{"compound": "ZrNF", "space_group": "P2_1/c", "method": "r2SCAN+D4", "total magnetic moment [μB per formula unit]": 0.00}
{"compound": "W-Mn-Zn compound WMn3Zn4", "space_group": "P4/mmm", "method": "DFT (PBEsol)", "remark": "another spin order may be lower", "total magnetic moment [μB per formula unit]": 9.24}
{"compound": "Cd2GaTaN4 (cadmium gallium tantalum nitride)", "space_group": "I-42m", "method": "r2SCAN meta-GGA", "total magnetic moment [μB per formula unit]": 0.00}
{"compound": "Cr5NiTe8", "space_group": "P2/m", "method": "HSE06 hybrid DFT", "remark": "doubtful; another spin order may be lower", "total magnetic moment [μB per formula unit]": 14.11}
{"compound": "Th-Pd compound Th5Pd2", "space_group": "C2/c", "method": "r2SCAN meta-GGA", "total magnetic moment [μB per formula unit]": 0.00}
{"compound": "BaFeSi4O10", "space_group": "P4/ncc", "method": "PBE+U", "total magnetic moment [μB per formula unit]": 4.0}
{"compound": "Hf-Ti-Ir compound HfTi2Ir5", "space_group": "Cmmm", "method": "OFR2", "total magnetic moment [μB per formula unit]": 0.00}
{"compound": "ZrMn2O6 (zirconium manganese oxide)", "space_group": "P-31m", "method": "SCAN+rVV10", "remark": "not the ground state", "total magnetic moment [μB per formula unit]": 6.00}
{"compound": "Cs2Ga2As2O7", "space_group": "P-3m1", "method": "r2SCAN+rVV10", "total magnetic moment [μB per formula unit]": 0.00}
{"compound": "L12 Ni3Fe", "space_group": "Pm-3m", "method": "rMS-RPBEl", "total magnetic moment [μB per formula unit]": 5.17}
{"compound": "LaYCo2O6 (lanthanum yttrium cobalt oxide)", "space_group": "P-3m1", "method": "PBE+U", "remark": "not the ground state", "total magnetic moment [μB per formula unit]": 8.03}
{"compound": "LaGdBi14Te16Se16", "space_group": "P1", "method": "r2SCAN+rVV10", "remark": "the magnetic order is undecided", "total magnetic moment [μB per formula unit]": 7.00}